DFT results

Mg2MnGa3 [Cmcm, no. 63] | r2SCAN meta-GGA | Mn-3d N(EF) per eV per Mn atom: 0.69 | Ga-4s N(EF) per eV per Ga atom: 0.061 | Ga-4p N(EF) per eV per Ga atom: 0.24